{"compound": "La2B3Cl", "space_group": "P-6m2, hexagonal", "method": "DFT-r2SCAN", "spectral position of the reflectivity minimum [nm]": 500, "reflectivity at the dip [%]": 36}
{"compound": "Y2Au3Al5", "space_group": "Ibam", "method": "DFT-r2SCAN", "spectral position of the reflectivity minimum [nm]": 500, "reflectivity at the dip [%]": 47}
{"compound": "Y5IrTe4", "space_group": "I4/mmm, tetragonal", "method": "r2SCAN+rVV10", "spectral position of the reflectivity minimum [nm]": 680, "reflectivity at the dip [%]": 20}
{"compound": "ThHg2Cd", "space_group": "Fm-3m, cubic", "method": "DFT-r2SCAN", "spectral position of the reflectivity minimum [nm]": 460, "reflectivity at the dip [%]": 51}